Calculated properties

compound & symmetry & system & theory & result \\
\hline
IOCl & R-3 & - & r²SCAN's bands fitted to HSE06's (with spin-orbit coupling) & band gap of the bands used, in HSE06 with spin-orbit coupling, negative for an overlap 2.79 eV \\
C15H13MnNO5 & P-1 & - & r²SCAN+rVV10 & bulk over shear modulus 2.06; longitudinal sound speed 4.80 km/s; transverse sound speed 2.61 km/s; mean sound speed 2.91 km/s; Debye temperature 404 K; minimum lattice thermal conductivity 1.2 W/(m K) \\
rhombohedral Hf3TiN4 (hafnium titanium nitride) & R-3m, no. 166 & - & PBEsol+DMFT at 600 K, paramagnetic & mass enhancement by DMFT 1.10; electronic heat capacity coefficient γ by DMFT, per formula unit 6.8 mJ/(mol K²); instantaneous local moment by DMFT 1.436 μB; lasting local moment by DMFT 0.11 μB; paramagnet's gap by DMFT 0.0 eV \\
tetragonal Ca2GeB2O7 & P-42_1m, no. 113 & - & r²SCAN & isochoric specific heat at 298 K 0.673 J/(g K) \\
La2PdIn2 & C2/m & (010) surface, 4.0 Å film & r²SCAN+SOC & work function 3.33 eV \\
Mn3Co20B6 & Fm-3m & - & r²SCAN+DMFT at 600 K with a fixed double counting & magnetic ions' share of the states at the poorer edge of the gap by DMFT, taken as 0 if there is no gap or a wide band sets it 0.00 %; mean lasting moment of the Mn atoms by DMFT 3.17 μB \\
trigonal Ti2VSi3C6 & P3m1, no. 156 & -1% uniaxial strain along [11-20] & HSE06 & calculated band gap 0.00 eV \\
orthorhombic TaPtSe5 (tantalum platinum selenide) & Cmcm, no. 63 & - & r²SCAN+rVV10 & states at Fermi level with spin-orbit coupling 0.20 per eV per atom \\